{"compound": "Hf3NbO", "space_group": "Pm-3m", "method": "r²SCAN", "elastic stiffness C11 [GPa]": 233, "elastic stiffness C12 [GPa]": 127, "elastic stiffness C44 [GPa]": 106}